Calculated properties

| crystal | symmetry | functional | result |
|---|---|---|---|
| Zr5RuFe4 | P4/mmm | PET-OMat-S (machine-learned potential) | unit cell volume 162.4 Å³; number of atoms in the cell 10 |
| Ru2PtAl3 | P2/m, #10 | HSE06 | unit cell volume 80.12 Å³; number of atoms in the cell 6; volume per atom 13.35 Å³ |
| chalcopyrite LiInSe2 | I-42d, #122 | HSEsol | unit cell volume (Z = 4) 408.3 Å³ |
| CaMnAlO4 | Pnma, #62 | r2SCAN+U | unit cell volume (Z = 4) 282.5 Å³ |
| Sc6AgTe2 | P-62m, #189 | PBEsol | unit cell volume 196.5 Å³; number of atoms in the cell 9 |
| TiV2Cr | Fm-3m, #225 | MACE-MPA-0 (machine-learned potential) | unit cell volume 217.1 Å³; number of atoms in the cell 16 |
| zinc-blende CuO | - | rSCAN | unit cell volume 89.59 Å³; number of formula units Z 4 |
| Pb5CdSe3Te3 | P3m1, #156 | HSE06 | unit cell volume (Z = 1) 367.7 Å³ |